DFT results

Calculations on a random alloy of CdSiAs1.786P0.214 in I-42d with hybrid DFT (HSE06) yield a calculated band gap with SOC of 1.54 eV.
With DFT (r2SCAN), we obtain for La3Cu2AmO8 in P4mm a calculated band gap with SOC of 0.00 eV.